DFT results

With SevenNet-0 (machine-learned potential), we obtain for rhombohedral Mg2Ni3B (magnesium nickel boride) (R-3m, No. 166) a volume per atom of 11.8 Å3/atom. Calculations on Cs3LaBi2 (Ibam) with r2SCAN yield a net magnetic moment μ of 0.00 μ_B/atom.